Computed values

Task: estimate the r²SCAN+rVV10 result for GeV3OS4 (space group P-1).
Answer: conventional cell volume (72 atoms) 1190 Å³ and volume per atom 16.53 Å³

Q: What does PBEsol give for chalcopyrite magnesium germanium diarsenide?
A: The unit cell volume is 394.8 Å³ and the number of formula units Z is 4.

Task: estimate the r2SCAN result for Pb3Ge2Sn (space group Imm2).
Answer: volume of the unit cell 409.0 Å³ and number of atoms in the cell 12

Task: estimate the PET-MAD-S 1.6 (machine-learned potential) result for MgScIrPt (space group P4mm).
Answer: unit cell volume (Z = 1) 64.22 Å³

Task: estimate the PBE0 result for Na2SrTa2O7 (space group I4/mmm).
Answer: unit-cell volume 315.1 Å³, number of formula units Z 2 and volume per atom 13.13 Å³

Task: estimate the MS2 result for marcasite-type osmium diphosphide.
Answer: volume of the unit cell 87.42 Å³ and number of formula units Z 2

Q: What does PBEsol give for CsCl-type caesium bromide?
A: The unit-cell volume (2 atoms) is 76.50 Å³.

Task: estimate the r²SCAN+rVV10 result for HoCrO3 (holmium orthochromite) (space group Pnma).
Answer: volume of the conventional unit cell (20 atoms) 214.4 Å³ and volume per atom 10.72 Å³

Q: What does HISS give for V4MoAl (space group P4/mmm)?
A: The unit cell volume is 81.66 Å³ and the number of formula units Z is 1.

Task: estimate the r²SCAN+D3(BJ)-ATM result for Cd2ZnSeTe2 (space group Cmc21).
Answer: volume of the conventional unit cell (24 atoms) 724.2 Å³

Q: What does SevenNet-0 (machine-learned potential) give for TiVO4 (space group I-4m2)?
A: The unit cell volume (Z = 2) is 139.1 Å³ and the volume per atom is 11.59 Å³.

Task: estimate the r2SCAN result for Li2ScSiN3 (space group C2/m).
Answer: conventional cell volume (Z = 4) 283.9 Å³

Q: What does MACE-MPA-0 (machine-learned potential) give for LaGeAlTiO6 (space group F-43m)?
A: The unit cell volume is 452.9 Å³ and the number of formula units Z is 4.

Task: estimate the r2SCAN result for SrSnTeO6 (space group P312).
Answer: unit-cell volume 131.5 Å³, number of formula units Z 1 and volume per atom 14.61 Å³

Task: estimate the PBEsol result for FeZrF6 (space group Fm-3m).
Answer: cell volume 529.8 Å³, number of formula units Z 4 and volume per atom 16.56 Å³

Q: What does LDA give for SnSe2 (stannic selenide) (space group R-3m) (remark: doubtful: it relaxed to a cell whose proportions differ from the given one's by over 8%)?
A: The conventional cell volume (hexagonal axes) is 227.7 Å³ and the number of atoms in the cell is 9.